| Compound | Space group | Case | Method | Phonon frequency below which 50% of the heat is carried [cm-1] | Phonon frequency below which 90% of the heat is carried [cm-1] |
|---|---|---|---|---|---|
| NiO₄Pt | No. 65 | at 600 kelvin | r2SCAN+U | 110 | 220 |
| orthorhombic InLaO₃ | - | at 300 kelvin | r2SCAN | 55 | 207 |